Computed values

Q: What does optB88-vdW give for zinc-blende ZrC (F-43m)?
A: The unit cell volume (Z = 4) is 132.5 Å³.

Q: What does r2SCAN meta-GGA give for Ca2Pt3Rh (R-3m, No. 166)?
A: The unit cell volume (hexagonal axes) is 330.1 Å³ and the number of formula units Z is 3.

Task: estimate the DFT (PBEsol) result for Ti4WRu3 (P4/mmm, No. 123).
Answer: unit cell volume (Z = 1) 115.9 Å³

Q: What does DFT (PBE) give for K2NiF4-type Ba2RuO4 (I4/mmm)?
A: The unit cell volume (Z = 2) is 219.8 Å³.

Task: estimate the DFT (PBE) result for HfTa2V4N7 (C2/m, No. 12).
Answer: unit cell volume (Z = 2) 279.4 Å³ and volume per atom 9.980 Å³

Q: What does PET-OMat-S (machine-learned potential) give for K2GeBr6 (Fm-3m, No. 225)?
A: The unit cell volume is 1204 Å³ and the number of formula units Z is 4.

Task: estimate the r2SCAN+rVV10 result for Cs3Bi2I3Cl6 (P-3m1, No. 164).
Answer: unit cell volume (14 atoms) 557.8 Å³

Q: What does MACE-MPA-0 (machine-learned potential) give for Hf2Ti2TaN5 (Imm2, No. 44)?
A: The unit cell volume (Z = 2) is 214.9 Å³.

Q: What does DFT (PBEsol) give for WNi2 (Cmcm, No. 63)?
A: The unit cell volume (Z = 4) is 144.3 Å³.

Task: estimate the SCAN result for Cd4SeTe3 (P3m1, No. 156).
Answer: unit cell volume 265.8 Å³ and number of atoms in the cell 8

Q: What does r2SCAN meta-GGA give for Ni3HgAl2 (P4/mmm)?
A: The unit cell volume (6 atoms) is 77.45 Å³.

Task: estimate the DFT (PBEsol) result for In2Ti2Al3Sb7 (R3m, No. 160).
Answer: unit cell volume (hexagonal axes, 42 atoms) 1219 Å³ and volume per atom 29.02 Å³

Task: estimate the MACE-MPA-0 (machine-learned potential) result for A7 Sb.
Answer: unit cell volume (hexagonal axes, 6 atoms) 194.2 Å³

Task: estimate the GAM result for Ba2ZnO2ClBr (I4mm, No. 107).
Answer: unit cell volume 322.0 Å³, number of atoms in the cell 14 and volume per atom 23.00 Å³

Task: estimate the PET-OMat-S (machine-learned potential) result for Co3Cu3Al2 (Amm2).
Answer: unit cell volume (Z = 2) 188.2 Å³

Q: What does r2SCAN meta-GGA give for LiCoNi (P-3m1, No. 164)?
A: The unit cell volume is 69.42 Å³ and the number of formula units Z is 2.

Q: What does LDA+U give for KUF6 (R-3, No. 148)?
A: The unit cell volume (hexagonal axes, Z = 3) is 344.5 Å³ and the volume per atom is 14.35 Å³.

Task: estimate the r2SCAN meta-GGA result for ThSiSe (I4/mmm, No. 139).
Answer: unit cell volume 284.3 Å³, number of formula units Z 4 and volume per atom 23.69 Å³

Q: What does r2SCAN+rVV10 give for C20H16N4O16Pr2 (P-1)?
A: The unit cell volume (58 atoms) is 576.5 Å³.

Task: estimate the BLYP result for orthorhombic PtSi (Pnma, No. 62).
Answer: unit cell volume 131.8 Å³ and number of atoms in the cell 8

Task: estimate the r2SCAN+rVV10 result for SrCaAsCl (R3m, No. 160).
Answer: unit cell volume (hexagonal axes, 12 atoms) 340.9 Å³

Task: estimate the HSE06 hybrid DFT result for LaRhP (I41md, No. 109).
Answer: unit cell volume 243.4 Å³ and number of atoms in the cell 12

Task: estimate the HSE06 hybrid DFT result for Rb2CaMgSb2 (I4mm, No. 107).
Answer: unit cell volume 1807 Å³, number of atoms in the cell 48 and volume per atom 37.66 Å³

Q: What does r2SCAN meta-GGA give for NbW9 (P4/mmm, No. 123)?
A: The unit cell volume is 160.8 Å³ and the number of atoms in the cell is 10.

Task: estimate the r2SCAN meta-GGA result for TaSbO4 (Pna21, No. 33).
Answer: unit cell volume (24 atoms) 325.7 Å³ and volume per atom 13.57 Å³

Task: estimate the HSE06 hybrid DFT result for KLiTe (P4/nmm, No. 129).
Answer: unit cell volume (6 atoms) 179.8 Å³

Q: What does r2SCAN meta-GGA give for RbAu3Se2 (P-3m1, No. 164)?
A: The unit cell volume (Z = 1) is 178.8 Å³ and the volume per atom is 29.81 Å³.

Q: What does r2SCAN+rVV10 give for Ge3SiS8 (P-42m, No. 111)?
A: The unit cell volume is 262.3 Å³ and the number of atoms in the cell is 12.

Task: estimate the r2SCAN meta-GGA result for Y6Ag2C (P21/c, No. 14).
Answer: unit cell volume 465.5 Å³ and number of formula units Z 2

Q: What does r2SCAN meta-GGA give for B2 TiOs?
A: The unit cell volume is 29.24 Å³ and the number of atoms in the cell is 2.

Task: estimate the HSE06 hybrid DFT result for SrCaPt6Ga4 (P6/mmm, No. 191).
Answer: unit cell volume (12 atoms) 217.5 Å³

Task: estimate the DFT (PBEsol) result for ScGaO3 (R3c).
Answer: unit cell volume (hexagonal axes, 30 atoms) 317.6 Å³